crystal, space group, method, result
La2ScIn, Fm-3m, PBE, unit cell volume 491.8 Å³; number of atoms in the cell 16
triclinic Be₃P₄O₁₃, "P1, No. 1", r²SCAN, unit-cell volume 244.6 Å³; number of atoms in the cell 20